DFT-r2SCAN run on BaSeP2O8 (space group #12) finished: unit-cell volume = 332.0 Å³, number of formula units Z = 2
DFT-r2SCAN run on Ir6In2B3Sb (space group P-62m) finished: unit cell volume = 360.2 Å³, number of formula units Z = 2
r²SCAN+rVV10 run on LiTl2SbSe4 (space group #82) finished: cell volume (16 atoms) = 468.6 Å³, volume per atom = 29.29 Å³
DFT-PBE run on MgZnSe2 (space group #160) finished: cell volume V (hexagonal axes) = 302.8 Å³, number of formula units Z = 3
HSE03 run on TaIrAl (space group I4mm) finished: cell volume (Z = 2) = 90.92 Å³
HSE06+D3(BJ) run on GaBiS (space group #12) finished: cell volume = 301.8 Å³, number of formula units Z = 4, volume per atom = 25.15 Å³
DFT-r2SCAN run on Zr5Ge3 (space group #193) finished: cell volume V = 317.8 Å³, number of atoms in the cell = 16, volume per atom = 19.86 Å³
DFT-r2SCAN run on SiC (space group I212121) finished: unit cell volume = 175.7 Å³, number of formula units Z = 8
PET-OMAD-S (machine-learned potential) run on Nb2AsP (space group #25) finished: conventional cell volume (8 atoms) = 131.2 Å³
DFT-PBE run on InGaAlP3 (space group #8) finished: unit-cell volume (Z = 2) = 270.5 Å³
DFT-r2SCAN run on Be2PdS3 (space group P-4m2) finished: cell volume = 190.2 Å³, number of formula units Z = 2
r²SCAN+rVV10 run on BiCuIn4Se8 (space group #160) finished: conventional cell volume (hexagonal axes, 42 atoms) = 1094 Å³, volume per atom = 26.05 Å³
r²SCAN+D4 run on InGa3As2Sb2 (space group #38) finished: cell volume = 430.6 Å³, number of formula units Z = 2
DFT-r2SCAN run on YCoC (space group #131) finished: unit cell volume (Z = 2) = 91.28 Å³, volume per atom = 15.21 Å³
PBE0 run on CuBSSe (space group #9) finished: unit cell volume = 247.9 Å³, number of atoms in the cell = 16, volume per atom = 15.49 Å³
DFT (LDA) run on KHCl2 (space group R-3m) finished: cell volume V (hexagonal axes, 12 atoms) = 334.5 Å³
PET-OMat-S (machine-learned potential) run on LiAg2 (space group #191) finished: unit-cell volume = 54.09 Å³, number of atoms in the cell = 3
PET-OMAD-S (machine-learned potential) run on Ca3InPd4 (space group #229) finished: unit-cell volume = 309.7 Å³, number of formula units Z = 2
r²SCAN+rVV10 run on KLiPbO2 (space group #12) finished: unit cell volume (20 atoms) = 346.6 Å³
PET-MAD-S 1.6 (machine-learned potential) run on YAu2Sn (space group I4/mmm) finished: unit cell volume (Z = 2) = 173.0 Å³
DFT-r2SCAN run on Ba3Cu6Sn2Sb4 (space group I4/mmm) finished: unit cell volume (30 atoms) = 708.3 Å³
r²SCAN+rVV10 run on HgSb2O6 (space group #162) finished: volume of the unit cell (Z = 1) = 117.9 Å³
DFT-HSE06 run on Ca2Ga2In (space group Immm) finished: cell volume V = 254.3 Å³, number of formula units Z = 2, volume per atom = 25.43 Å³
DFT-r2SCAN run on LaAlGe (space group #109) finished: cell volume (12 atoms) = 282.8 Å³